Calculations on Na2LiSb (sodium lithium antimonide) in F-43m with MACE-MPA-0+D3(BJ) (machine-learned potential) yield a B_0 of 35 GPa. Calculations on NbPt3 in Pm-3m (+0.5% biaxial strain in the (001) plane) with DFT (r2SCAN) yield a mean density of states in a window of roughly ±0.2 eV centred on E_F of 1.287 states/eV per atom, a Fermi velocity averaged over the Fermi surface of 2.526 10⁵ m/s, a strain energy of 0.752 meV/atom and a mean in-plane normal stress in the tension-positive convention of 1.491 GPa. With r2SCAN+rVV10, we obtain for a Cr(110) coating on HfO2(−111) (baddeleyite structure) (remark: this method failed a lab check: a work of adhesion's change between two substrates) an ideal work of separation (W_sep) of 2.07 J/m², a metal–substrate work of adhesion W_a (not exceeding 2σ_metal) of 2.07 J/m² and a Young–Dupré contact angle of 110 degrees. Calculations on C16H18N2O9 in P1 with r2SCAN+rVV10 yield an E_above_hull of 142 meV/atom, a cohesive energy of 4.98 eV/atom and a mass per unit volume of 1.60 g/cm³.